First-principles data

formula, space group, method, remark, result
"a-B2O3–SiO2–CaO–Al2O3 (20.9 mol% B2O3, 39.2 mol% SiO2, 34.2 mol% CaO, 5.7 mol% Al2O3)", -, r²SCAN+rVV10, a learned potential made the glass, S_vib at T = 300 K 1.85 k_B per atom; zero-point vibrational energy 101 meV/atom
a-Si70C17B13 (density 2.314 g/cm³), -, r²SCAN+rVV10, a learned potential made the glass, S_vib at T = 300 K 1.98 k_B per atom; zero-point vibrational energy 76.3 meV/atom
Y2RhSn, P21/m, r2SCAN meta-GGA, -, energy above the convex hull 40 meV/atom; cohesive energy 5.09 eV/atom; Fermi-level density of states 0.42 per eV per atom; bare electronic specific heat coefficient γ 3.92 mJ/(mol K²); volumetric mass density 6.66 g/cc; ΔEf with SOC -0.857 eV/atom
NbPd6Bi, P4/mmm, r2SCAN meta-GGA, -, energy above the convex hull 36 meV/atom; cohesive energy 4.47 eV/atom; Fermi-level density of states 0.64 per eV per atom; bare electronic specific heat coefficient γ 12.08 mJ/(mol K²); volumetric mass density 11.94 g/cc; ΔEf with SOC -0.292 eV/atom
KSr4(BO3)3, Ama2, r2SCAN meta-GGA, -, heat capacity at 50 K and constant volume 63 J/(mol K); heat capacity at 100 K and constant volume 158 J/(mol K); heat capacity at 200 K and constant volume 252 J/(mol K); heat capacity at 298 K and constant volume 299 J/(mol K); heat capacity at 600 K and constant volume 372 J/(mol K); heat capacity at 1000 K and constant volume 403 J/(mol K)
"a-In2O3–Ga2O3–ZnO–Al2O3 (45.9 mol% In2O3, 32.1 mol% Ga2O3, 16.5 mol% ZnO, 5.5 mol% Al2O3)", -, r²SCAN+rVV10, a learned potential made the glass, S_vib at T = 300 K 2.55 k_B per atom; zero-point vibrational energy 65.5 meV/atom
Mg3Au2In, P4/mmm, r2SCAN meta-GGA, -, energy above the convex hull 29 meV/atom; cohesive energy 2.85 eV/atom; Fermi-level density of states 0.30 per eV per atom; bare electronic specific heat coefficient γ 4.26 mJ/(mol K²); volumetric mass density 8.36 g/cc; ΔEf with SOC -0.465 eV/atom
CaAu2Zn3, P6/mmm, r2SCAN meta-GGA, -, energy above the convex hull 5 meV/atom; cohesive energy 2.70 eV/atom; Fermi-level density of states 0.36 per eV per atom; bare electronic specific heat coefficient γ 5.16 mJ/(mol K²); volumetric mass density 9.52 g/cc; ΔEf with SOC -0.490 eV/atom